DFT results

[PET-OMat-S (machine-learned potential)] Au4Pd3Y (space group Immm): shear modulus (Hill average) = 36.34 GPa, Young's modulus (Hill average) = 99.62 GPa, Poisson's ratio (Hill average) = 0.371, longitudinal speed of sound in a polycrystal = 3.557 km/s, transverse speed of sound in a polycrystal = 1.613 km/s, elastic Debye temperature = 207.5 K
[r2SCAN+rVV10] amorphous Al69Si23Ca8 oxide (remark: a learned potential made the glass): electronic dielectric constant = 2.67, static dielectric constant = 7.65
[r²SCAN] melilite-type MgBa2Ge2O7, at a temperature of 600 K: cubic forces at classical thermal displacements percent of harmonic = 23, four phonon percent of heat carrying phonons scattering = 17, tunnelling percent of conductivity = 33
[r²SCAN] PtNi4Mn (space group F-43m): states at Fermi level with spin-orbit coupling = 0.94 per eV per atom, cohesive energy with spin-orbit coupling = 4.57 eV/atom
[r²SCAN] InMn4C2As (space group P-6m2): elastic constant (C11) = 258 GPa, elastic constant (C12) = 82.8 GPa, elastic constant (C13) = 81.4 GPa, elastic constant (C33) = 254 GPa, elastic constant (C44) = 86.1 GPa
[r2SCAN+SOC] Cu2Si (space group P4/nmm): density of states within about 0.2 eV of the Fermi level = 0.312 states/eV per atom
[r2SCAN+rVV10] La2SrSbN (space group P4/mmm): field gradient Vzz (N) = 2.44 ×10²¹ V/m², field gradient's asymmetry (N) = 0.00, quadrupole coupling size (N) = 1.21 MHz, highest NQR line (N) = 0.905 MHz
[r2SCAN+rVV10] NiYGe2 (space group R-3m): resistivity times mean free path, ρλ (in the basal plane) = 18.16 10⁻¹⁶ Ω m², resistivity times mean free path, ρλ (along c) = 16.59 10⁻¹⁶ Ω m²
[r²SCAN] Cu5NiGe2 (space group Pbam): interband ε2 (0.5 eV) = 80, interband ε2 (0.75 eV) = 40, interband ε2 (1 eV) = 31, interband ε2 (1.25 eV) = 25, interband ε2 (1.5 eV) = 17, interband ε2 (2 eV) = 11
[r²SCAN] Ca2Ag2Au3 (space group C2/m): interband ε2 (0.5 eV) = 69, interband ε2 (0.75 eV) = 48, interband ε2 (1 eV) = 31, interband ε2 (1.25 eV) = 27, interband ε2 (1.5 eV) = 21, interband ε2 (2 eV) = 10
[HSE06] ordered WGe0.5Si1.5 (space group C2): density of states within about 0.2 eV of the Fermi level = 0.216 states/eV per atom
[r2SCAN+rVV10] amorphous Si45H40N15 at 2.065 g/cm³ (remark: a learned potential made the glass; this method failed its lab check; its conductivities tend to be low): Allen-Feldman thermal conductivity (600 K) = 0.678 W/(m K)